## Rb3Ba5TiNb2VO17 (P1)
HSE results
calculated electronic band gap: 4.82 eV

## Ta6S (C2/c), Ta 4f core level, reference: tantalum, in space group 229
r²SCAN results
BE relative to E_F: 22.31 eV
core-electron binding energy shift (ΔCEBE): 0.71 eV
initial-state shift: 0.64 eV
BE shift due to core-hole screening: 0.07 eV